Computed values

Crystal & Space group & Theory & Remark & Result \\
\hline
Ag$_2$BeSiO$_4$ & C222$_1$, no. 20 & r²SCAN & - & unit cell volume 362.6 Å³; number of atoms in the cell 32; volume per atom 11.33 Å³ \\
silicon & Ia-3, no. 206 & WC & - & unit cell volume (16 atoms) 289.1 Å³ \\
Au$_2$SnP$_2$ & P-3m1, no. 164 & r²SCAN & - & unit cell volume (5 atoms) 97.96 Å³; volume per atom 19.59 Å³ \\
NaLiIn$_2$O$_4$ & I-4, no. 82 & r²SCAN & - & unit cell volume 229.2 Å³; number of formula units Z 2; volume per atom 14.32 Å³ \\
Cs$_2$PbSnIBr$_5$ & Pmmm, no. 47 & GGA-PBEsol & - & unit cell volume 407.5 Å³; number of atoms in the cell 10 \\
Pb2ZnF6 & Fmm2 & HSE & - & unit cell volume 533.5 Å³; number of atoms in the cell 36 \\
HfTi$_4$V$_6$O$_{16}$ & R-3m, no. 166 & r2SCAN+U & - & unit cell volume (hexagonal axes) 937.2 Å³; number of atoms in the cell 81 \\
KPtAs & P2$_1$3, no. 198 & r²SCAN & - & unit cell volume (Z = 4) 299.4 Å³; volume per atom 24.95 Å³ \\
ordered Cs$_{0.5}$Rb$_{0.5}$MgAs & P4mm, no. 99 & GGA-PBEsol & - & unit cell volume (6 atoms) 175.8 Å³ \\
CoAgBi$_6$ & R-3, no. 148 & PET-OMat-S (machine-learned potential) & - & unit cell volume (hexagonal axes, Z = 3) 681.7 Å³; volume per atom 28.41 Å³ \\
Pd$_2$GaTe & Pmmn, no. 59 & r2SCAN+rVV10 & - & unit cell volume (Z = 2) 149.8 Å³; volume per atom 18.72 Å³ \\
Cd$_2$HgZn$_5$S$_8$ & Pm, no. 6 & Stillinger-Weber (force field) & - & unit cell volume 346.2 Å³; number of formula units Z 1; volume per atom 21.64 Å³ \\
Ti4MnCo & Cmmm & r²SCAN & - & unit cell volume (Z = 2) 170.2 Å³; volume per atom 14.19 Å³ \\
ordered Mo$_{0.5}$W$_{0.5}$IrCo$_2$ & Amm2, no. 38 & r²SCAN & doubtful & unit cell volume (16 atoms) 203.4 Å³ \\
MoSiC$_2$ & P3m1, no. 156 & PET-MAD-S 1.6 (machine-learned potential) & - & unit cell volume 138.0 Å³; number of formula units Z 3; volume per atom 11.50 Å³ \\
NdW$_6$Se$_8$ & R-3, no. 148 & r2SCAN+rVV10 & - & unit cell volume (hexagonal axes, Z = 3) 932.0 Å³; volume per atom 20.71 Å³ \\
Tl$_2$ZnF$_4$ & I4/mmm, no. 139 & PET-MAD-S 1.6 (machine-learned potential) & - & unit cell volume 234.0 Å³; number of formula units Z 2 \\
CdHgSe$_2$ & P3m1, no. 156 & DFT-LDA & - & unit cell volume 111.4 Å³; number of formula units Z 1 \\
PdPt$_3$SiGe$_3$ & Pm, no. 6 & SevenNet-l3i5 (machine-learned potential) & - & unit cell volume 131.9 Å³; number of atoms in the cell 8 \\
RuCu & Amm2 & r2SCAN+rVV10 & - & unit cell volume 150.1 Å³; number of atoms in the cell 12 \\
carbon dioxide & P4$_2$/mnm, no. 136 & HSE06+D3(BJ) & - & unit cell volume 88.78 Å³; number of atoms in the cell 6; volume per atom 14.80 Å³ \\
α-Al2O3 & R-3c & DFT-LDA & - & unit cell volume (hexagonal axes) 249.9 Å³; number of atoms in the cell 30 \\
Ag$_2$CdVTe$_4$ & I-42m, no. 121 & HSE & - & unit cell volume 517.4 Å³; number of atoms in the cell 16 \\
K$_4$Tl$_8$La$_4$SeS$_{11}$ & Pm, no. 6 & r2SCAN+rVV10 & - & unit cell volume 878.6 Å³; number of formula units Z 1; volume per atom 31.38 Å³ \\
Sn$_2$GeC$_3$Si$_4$ & Cm, no. 8 & GGA-PBEsol & - & unit cell volume 322.2 Å³; number of atoms in the cell 20 \\
Y$_2$CoMnCSi$_2$ & Cm, no. 8 & SevenNet-0 (machine-learned potential) & - & unit cell volume 222.2 Å³; number of atoms in the cell 14 \\
MoSi2-type Au$_2$Al & I4/mmm, no. 139 & GGA-PBEsol & - & unit cell volume 96.79 Å³; number of atoms in the cell 6 \\
ZnAl & Cmmm, no. 65 & optB86b-vdW & - & unit cell volume 65.40 Å³; number of formula units Z 2 \\
TiNbAlN & P-6m2, no. 187 & GGA-PBEsol & - & unit cell volume (8 atoms) 107.0 Å³ \\
ordered InAlSb$_{0.5}$P$_{2.5}$ & I-4m2, no. 119 & MACE-MPA-0 (machine-learned potential) & - & unit cell volume 491.1 Å³; number of atoms in the cell 20 \\
alpha-MoB2 & P6/mmm & r²SCAN & - & unit cell volume (3 atoms) 26.21 Å³; volume per atom 8.736 Å³ \\
Ba$_2$Ti$_3$MnAs$_4$O$_2$ & Fmmm, no. 69 & PET-OMat-S (machine-learned potential) & - & unit cell volume 980.3 Å³; number of atoms in the cell 48 \\